compound	space group	theory	result
CoPt3Hf4	Pm, #6	PBEsol	unit cell volume 141.0 Å³; number of atoms in the cell 8; volume per atom 17.62 Å³
Sn2Ta3Hf3	R32, #155	HSEsol	unit cell volume (hexagonal axes) 473.2 Å³; number of atoms in the cell 24